* CdI2-type HfS₂: rVV10 (remark: doubtful: two programs disagree under rVV10) lattice thermal conductivity κL along c at room temperature 2.810 W/(m K)
* Ba₂AgTaO₅ (I4/mmm, #139): r2SCAN mass per unit volume 7.16 g/cm^3, energy above the convex hull of competing phases 219 meV atom⁻¹, cohesive energy 5.75 eV/atom
* DyMoO₄Cl (C2/m, #12), Dy on the Mo site, in the growth that favours it most: r2SCAN with HSE06 band edges (remark: further charges may be stable) E_form (EF at midgap) 6.43 eV
* Sc₃AsS₃ (Pm3̄m, #221): r2SCAN volume 21 Å^3/atom
* LiBaNpTe3 (Cmcm): r2SCAN+rVV10 convex hull distance ΔE_hull 0.0 meV atom⁻¹, cohesive energy 4.30 eV/atom, mass per unit volume 6.35 g/cm^3, ΔHf (incl. SOC) -1.553 eV/atom
* (011)-oriented YFe₆Ga₆ surface (Immm, #71), terminated by a half layer of Fe, with 2 Ga beneath: r2SCAN site-projected magnetic moment of the outermost Fe atoms 2.93 Bohr magnetons
* (101̄2)-oriented HgHf₄N₃ surface (P6₃/mmc, #194): r2SCAN surface energy 2.0 J m-2
* Hf₂Zr₂Ni₂In₅ (P2/m, #10): r2SCAN g(EF) 0.46 per eV per atom
* Ag2MgTiSe4 (I-4), electrons: r2SCAN + spin-orbit coupling (remark: The undoped crystal's own electrons and holes change the coefficient by 10 μV/K or more up to 10¹⁸ per cm³ at 900 K, and the second set's often at heavier doping and lower temperature too. Those values hang on the gap, and on giving electrons and holes the same relaxation time. r2SCAN usually makes a gap too narrow. HSE06 gives these bands a gap of 2.02 eV) S at carrier concentration 1e+18 cm⁻³ and T = 600 K -702 μV/K, S at carrier concentration 1e+19 cm⁻³ and T = 600 K -504 μV/K, S at carrier concentration 1e+20 cm⁻³ and T = 600 K -308 μV/K, S at carrier concentration 1e+21 cm⁻³ and T = 600 K -126 μV/K
* film of Rh(111) on CdF₂(111): r2SCAN+rVV10 (remark: this method failed a lab check: a work of adhesion's change between two substrates) W_sep 0.96 J m-2, adhesion energy Wad (capped at twice the metal's surface energy) 0.96 J m-2, Young's contact angle 130 degrees
* Cu3S2Cl2 (P2/m): r2SCAN max. atomic-sphere spin moment ms 0.15 Bohr magnetons
* Li2NiSi (P63/mmc): r2SCAN magnetic moment per atom 0.0 μB per atom